Simulation summary

Ag₂CdSiSe₂S₂ [Fmm2, no. 42]
functional: r²SCAN
isochoric heat capacity CV at T = 50 K: 76.8 J/(mol K)
isochoric heat capacity CV at T = 100 K: 126.4 J/(mol K)
isochoric heat capacity CV at T = 200 K: 168.8 J/(mol K)
isochoric heat capacity CV at T = 298 K: 183.2 J/(mol K)
isochoric heat capacity CV at T = 600 K: 195.2 J/(mol K)
isochoric heat capacity CV at T = 1000 K: 197.6 J/(mol K)

DyCuS2 [Pnma]
functional: r²SCAN
isochoric heat capacity CV at T = 50 K: 32.4 J/(mol K)
isochoric heat capacity CV at T = 100 K: 60.8 J/(mol K)
isochoric heat capacity CV at T = 200 K: 85.6 J/(mol K)
isochoric heat capacity CV at T = 298 K: 92.8 J/(mol K)
isochoric heat capacity CV at T = 600 K: 98.0 J/(mol K)
isochoric heat capacity CV at T = 1000 K: 99.2 J/(mol K)

calcium magnesium sulfide Ca₂MgS₃ [P3̄m1, no. 164]
functional: r²SCAN
isochoric heat capacity CV at T = 50 K: 21.6 J/(mol K)
isochoric heat capacity CV at T = 100 K: 76.2 J/(mol K)
isochoric heat capacity CV at T = 200 K: 123.6 J/(mol K)
isochoric heat capacity CV at T = 298 K: 136.8 J/(mol K)
isochoric heat capacity CV at T = 600 K: 146.4 J/(mol K)
isochoric heat capacity CV at T = 1000 K: 148.2 J/(mol K)

Ga₅P₃Se₂S [Pmm2, no. 25]
functional: r²SCAN
isochoric heat capacity CV at T = 50 K: 66 J/(mol K)
isochoric heat capacity CV at T = 100 K: 141 J/(mol K)
isochoric heat capacity CV at T = 200 K: 218 J/(mol K)
isochoric heat capacity CV at T = 298 K: 245 J/(mol K)
isochoric heat capacity CV at T = 600 K: 266 J/(mol K)
isochoric heat capacity CV at T = 1000 K: 272 J/(mol K)

KGeON [Pca2₁, no. 29]
functional: r²SCAN
isochoric heat capacity CV at T = 50 K: 14.8 J/(mol K)
isochoric heat capacity CV at T = 100 K: 38.4 J/(mol K)
isochoric heat capacity CV at T = 200 K: 63.6 J/(mol K)
isochoric heat capacity CV at T = 298 K: 76.4 J/(mol K)
isochoric heat capacity CV at T = 600 K: 91.6 J/(mol K)
isochoric heat capacity CV at T = 1000 K: 96.8 J/(mol K)

CoGeTeO₆ [P3̄1c, no. 163]
functional: r2SCAN+U
isochoric heat capacity CV at T = 50 K: 17.1 J/(mol K)
isochoric heat capacity CV at T = 100 K: 54.0 J/(mol K)
isochoric heat capacity CV at T = 200 K: 118.8 J/(mol K)
isochoric heat capacity CV at T = 298 K: 159.3 J/(mol K)
isochoric heat capacity CV at T = 600 K: 203.4 J/(mol K)
isochoric heat capacity CV at T = 1000 K: 216.9 J/(mol K)

CuRu₂(P₂O₇)₂ [P1̄, no. 2]
functional: r²SCAN
isochoric heat capacity CV at T = 50 K: 50 J/(mol K)
isochoric heat capacity CV at T = 100 K: 132 J/(mol K)
isochoric heat capacity CV at T = 200 K: 256 J/(mol K)
isochoric heat capacity CV at T = 298 K: 336 J/(mol K)
isochoric heat capacity CV at T = 600 K: 452 J/(mol K)
isochoric heat capacity CV at T = 1000 K: 494 J/(mol K)

Mg₂AsN₃ [Cmc2₁, no. 36]
functional: r²SCAN
isochoric heat capacity CV at T = 50 K: 7.2 J/(mol K)
isochoric heat capacity CV at T = 100 K: 30.6 J/(mol K)
isochoric heat capacity CV at T = 200 K: 75.0 J/(mol K)
isochoric heat capacity CV at T = 298 K: 102.6 J/(mol K)
isochoric heat capacity CV at T = 600 K: 134.4 J/(mol K)
isochoric heat capacity CV at T = 1000 K: 144.0 J/(mol K)

Sr₃Ge₂O₇ [I4/mmm, no. 139]
functional: r²SCAN
isochoric heat capacity CV at T = 50 K: 31 J/(mol K)
isochoric heat capacity CV at T = 100 K: 103 J/(mol K)
isochoric heat capacity CV at T = 200 K: 197 J/(mol K)
isochoric heat capacity CV at T = 298 K: 240 J/(mol K)
isochoric heat capacity CV at T = 600 K: 282 J/(mol K)
isochoric heat capacity CV at T = 1000 K: 293 J/(mol K)

alpha-ZnP2O6 [C2/c]
functional: r²SCAN
isochoric heat capacity CV at T = 50 K: 19.8 J/(mol K)
isochoric heat capacity CV at T = 100 K: 55.8 J/(mol K)
isochoric heat capacity CV at T = 200 K: 108.9 J/(mol K)
isochoric heat capacity CV at T = 298 K: 142.2 J/(mol K)
isochoric heat capacity CV at T = 600 K: 190.8 J/(mol K)
isochoric heat capacity CV at T = 1000 K: 210.6 J/(mol K)

pyrochlore yttrium dititanate (Y2Ti2O7)
functional: r²SCAN
isochoric heat capacity CV at T = 50 K: 36 J/(mol K)
isochoric heat capacity CV at T = 100 K: 89 J/(mol K)
isochoric heat capacity CV at T = 200 K: 170 J/(mol K)
isochoric heat capacity CV at T = 298 K: 213 J/(mol K)
isochoric heat capacity CV at T = 600 K: 255 J/(mol K)
isochoric heat capacity CV at T = 1000 K: 267 J/(mol K)

yttrium copper silicide YCu₂Si₂ [I4/mmm, no. 139]
functional: r²SCAN
isochoric heat capacity CV at T = 50 K: 24.5 J/(mol K)
isochoric heat capacity CV at T = 100 K: 64.0 J/(mol K)
isochoric heat capacity CV at T = 200 K: 100.0 J/(mol K)
isochoric heat capacity CV at T = 298 K: 112.0 J/(mol K)
isochoric heat capacity CV at T = 600 K: 121.5 J/(mol K)
isochoric heat capacity CV at T = 1000 K: 123.5 J/(mol K)

potassium lithium manganese oxide K₂LiMnO₄ [C2/m, no. 12]
functional: r2SCAN+U
isochoric heat capacity CV at T = 50 K: 38.4 J/(mol K)
isochoric heat capacity CV at T = 100 K: 84.8 J/(mol K)
isochoric heat capacity CV at T = 200 K: 133.6 J/(mol K)
isochoric heat capacity CV at T = 298 K: 158.4 J/(mol K)
isochoric heat capacity CV at T = 600 K: 185.6 J/(mol K)
isochoric heat capacity CV at T = 1000 K: 194.4 J/(mol K)

SnSO₄ (stannous sulfate) [P1̄, no. 2]
functional: r2SCAN+rVV10
isochoric heat capacity CV at T = 50 K: 31.2 J/(mol K)
isochoric heat capacity CV at T = 100 K: 56.4 J/(mol K)
isochoric heat capacity CV at T = 200 K: 84.0 J/(mol K)
isochoric heat capacity CV at T = 298 K: 101.4 J/(mol K)
isochoric heat capacity CV at T = 600 K: 130.2 J/(mol K)
isochoric heat capacity CV at T = 1000 K: 141.6 J/(mol K)

CaScAlSiO₆ [C2, no. 5]
functional: r²SCAN
isochoric heat capacity CV at T = 50 K: 15 J/(mol K)
isochoric heat capacity CV at T = 100 K: 58 J/(mol K)
isochoric heat capacity CV at T = 200 K: 129 J/(mol K)
isochoric heat capacity CV at T = 298 K: 171 J/(mol K)
isochoric heat capacity CV at T = 600 K: 222 J/(mol K)
isochoric heat capacity CV at T = 1000 K: 238 J/(mol K)

calcium silver telluride CaAg₂Te₂ [P3̄m1, no. 164]
functional: r2SCAN+rVV10
isochoric heat capacity CV at T = 50 K: 70.0 J/(mol K)
isochoric heat capacity CV at T = 100 K: 104.0 J/(mol K)
isochoric heat capacity CV at T = 200 K: 118.5 J/(mol K)
isochoric heat capacity CV at T = 298 K: 122.0 J/(mol K)
isochoric heat capacity CV at T = 600 K: 124.0 J/(mol K)
isochoric heat capacity CV at T = 1000 K: 124.5 J/(mol K)

In₃AsTe₃ [Cm, no. 8]
functional: r2SCAN+rVV10
isochoric heat capacity CV at T = 50 K: 85.4 J/(mol K)
isochoric heat capacity CV at T = 100 K: 135.1 J/(mol K)
isochoric heat capacity CV at T = 200 K: 162.4 J/(mol K)
isochoric heat capacity CV at T = 298 K: 168.7 J/(mol K)
isochoric heat capacity CV at T = 600 K: 172.9 J/(mol K)
isochoric heat capacity CV at T = 1000 K: 174.3 J/(mol K)

YbAl₂S₄ (ytterbium thioaluminate) [Cccm, no. 66]
functional: r²SCAN
isochoric heat capacity CV at T = 50 K: 39.9 J/(mol K)
isochoric heat capacity CV at T = 100 K: 82.6 J/(mol K)
isochoric heat capacity CV at T = 200 K: 130.9 J/(mol K)
isochoric heat capacity CV at T = 298 K: 151.2 J/(mol K)
isochoric heat capacity CV at T = 600 K: 168.0 J/(mol K)
isochoric heat capacity CV at T = 1000 K: 172.2 J/(mol K)

hexagonal Ni₃In
functional: r²SCAN
isochoric heat capacity CV at T = 50 K: 23.2 J/(mol K)
isochoric heat capacity CV at T = 100 K: 60.8 J/(mol K)
isochoric heat capacity CV at T = 200 K: 86.8 J/(mol K)
isochoric heat capacity CV at T = 298 K: 93.6 J/(mol K)
isochoric heat capacity CV at T = 600 K: 98.4 J/(mol K)
isochoric heat capacity CV at T = 1000 K: 99.2 J/(mol K)

MgZnSeS [P3m1, no. 156]
functional: r²SCAN
isochoric heat capacity CV at T = 50 K: 26.4 J/(mol K)
isochoric heat capacity CV at T = 100 K: 54.8 J/(mol K)
isochoric heat capacity CV at T = 200 K: 82.4 J/(mol K)
isochoric heat capacity CV at T = 298 K: 91.2 J/(mol K)
isochoric heat capacity CV at T = 600 K: 97.6 J/(mol K)
isochoric heat capacity CV at T = 1000 K: 98.8 J/(mol K)

barium zirconium fluoride Ba₃ZrF₁₀ [Cmcm, no. 63]
functional: r²SCAN
isochoric heat capacity CV at T = 50 K: 78 J/(mol K)
isochoric heat capacity CV at T = 100 K: 172 J/(mol K)
isochoric heat capacity CV at T = 200 K: 273 J/(mol K)
isochoric heat capacity CV at T = 298 K: 309 J/(mol K)
isochoric heat capacity CV at T = 600 K: 339 J/(mol K)
isochoric heat capacity CV at T = 1000 K: 346 J/(mol K)

barium gold phosphide Ba₂AuP [Fm3̄m, no. 225]
functional: r2SCAN+rVV10
isochoric heat capacity CV at T = 50 K: 60.0 J/(mol K)
isochoric heat capacity CV at T = 100 K: 84.4 J/(mol K)
isochoric heat capacity CV at T = 200 K: 95.2 J/(mol K)
isochoric heat capacity CV at T = 298 K: 97.6 J/(mol K)
isochoric heat capacity CV at T = 600 K: 99.2 J/(mol K)
isochoric heat capacity CV at T = 1000 K: 99.6 J/(mol K)

cesium cadmium telluride Cs₂CdTe₂ [Ibam, no. 72]
functional: r2SCAN+rVV10
isochoric heat capacity CV at T = 50 K: 87.5 J/(mol K)
isochoric heat capacity CV at T = 100 K: 112.0 J/(mol K)
isochoric heat capacity CV at T = 200 K: 121.5 J/(mol K)
isochoric heat capacity CV at T = 298 K: 123.0 J/(mol K)
isochoric heat capacity CV at T = 600 K: 124.5 J/(mol K)
isochoric heat capacity CV at T = 1000 K: 124.5 J/(mol K)

barium niobium tungsten oxide Ba₄Nb₂WO₁₂ [R3m, no. 160]
functional: r²SCAN
isochoric heat capacity CV at T = 50 K: 87 J/(mol K)
isochoric heat capacity CV at T = 100 K: 196 J/(mol K)
isochoric heat capacity CV at T = 200 K: 319 J/(mol K)
isochoric heat capacity CV at T = 298 K: 380 J/(mol K)
isochoric heat capacity CV at T = 600 K: 445 J/(mol K)
isochoric heat capacity CV at T = 1000 K: 462 J/(mol K)